CaB4O7 (Pmn21), Be on B's site, site 4b at 0.25 0.82 0.02
functional: r²SCAN with HSE06 band edges
remark: further charges may be stable
zero-phonon line (ZPL) for electron capture at q = 0: 6.82 eV
structural relaxation energy after a defect of charge 0 captures an electron: 1.55 eV
average phonon energy for electron capture in charge state 0: 99 meV
S (Huang–Rhys, lower bound) for e⁻ capture at q = 0: 15.7
classical barrier height E_b for radiationless electron capture at defect charge 0: 4.50 eV
emission peak energy for radiative electron capture in charge state 0: 5.27 eV

BaLa2WO7 (P2_1/c)
functional: DFT-r2SCAN
electron occupation of the 5p subshell per barium atom: 5.9
VBM-referenced center of mass of the occupied Ba 5p partial DOS: -10.75 eV
electron occupation of the 5d subshell per lanthanum atom: 1.1
VBM-referenced center of mass of the occupied La 5d partial DOS: -2.23 eV
electron occupation of the 4f subshell per lanthanum atom: 0.2
VBM-referenced center of mass of the occupied La 4f partial DOS: -1.21 eV

InNbS2 (P-6m2)
functional: DFT-r2SCAN
E_form: -1.0 eV per atom

BiOsO4 (Pnna)
functional: DFT-r2SCAN
largest atomic magnetic moment: 1.13 Bohr magnetons
magnetisation μ_0M: 0.00 T
E(lowest non-FM order) − E(FM): -201 meV per magnetic atom

Sr2Mn2O5 (Pbam), gap: G0W0, wavelength: 365, period: 100, width: 30, height: 150
functional: r²SCAN+U with the gap of VASP's G0W0@r²SCAN, with independent particles
n (film, λ = 365 nm): 2.83
optical constant k of the film at 365 nm: 0.82

monoclinic AlGa3N4(010) [wurtzite (11-20)] on rhombohedral Ga2O3(01-12)
functional: r²SCAN+rVV10
work of separation per unit area: 3.24 J/m2
shortest nearest-neighbor distance across the interface: 1.82 Å
potential step due to the interface dipole: -0.38 eV

M-type GdTaO4 (C2/c), (11-1) surface, ending in O over Gd
functional: DFT-r2SCAN
outward relaxation of surface O atoms relative to the slab center: 0.03 Å

Ba3SiO5 (I4/mcm)
functional: r²SCAN+D3(BJ)
ε(0): 21

Ta4MoSi3C8 (P3m1)
functional: PET-OMat-S (machine-learned potential)
Hill shear modulus: 61.69 GPa
Young's modulus (Voigt–Reuss–Hill average): 167.2 GPa
stiffness matrix element C11: 301.0 GPa
stiffness matrix element C12: 116.8 GPa
stiffness matrix element C13: 130.1 GPa
stiffness matrix element C33: 390.7 GPa

Cu3AsSe4 (I-42m)
functional: DFT (LDA)
lowest optical phonon frequency at Γ (imaginary shown as negative): 63.32 cm-1

WFeNiIr (I-4m2)
functional: DFT-r2SCAN
L* (CIELAB colour): 81
a* (CIELAB colour): 1
CIELAB b*: 1
C*_ab: 2

Fe6AlGaSi4 (I4/mmm), +3% uniaxial strain along [001]
functional: PET-MAD-S 1.6 (machine-learned potential)
lowest optical phonon frequency at Γ (imaginary shown as negative): 160.2 cm-1